Computed values

Crystal; Symmetry; System; Method; Remark; Result
HfZrO4; Pc; Al on Hf's site next to F on O's site, an ordered alloy; hybrid DFT (HSE06); -; "total magnetization for charge state q = +1 1 μB; total magnetization for charge state q = 0 0 μB; total magnetization for charge state q = -1 1 μB; total magnetization for charge state q = -2 0 μB"
ferroelectric orthorhombic hafnium oxide; -; Sr_{Hf}-Ti_{Hf} associate; hybrid DFT (HSE06); the host may rearrange around Sr_Hf–Ti_Hf(+1); total magnetization for charge state q = +1 1 μB